DFT results

layered perovskite Sr2MoO4 (No. 139) | r2SCAN meta-GGA | unit-cell volume (Z = 2) 196.9 Å³
TiWCu (No. 129) | BEEF-vdW | cell volume 89.81 Å³ | number of formula units Z 2